Calculated properties

CuAu-ordered AlGaN2, under biaxial strain of -2% in the (001) plane
functional: vdW-DF
E_strained − E_unstrained: 7.723 meV/atom
mean in-plane stress σ_∥ (positive = tensile): -5.537 GPa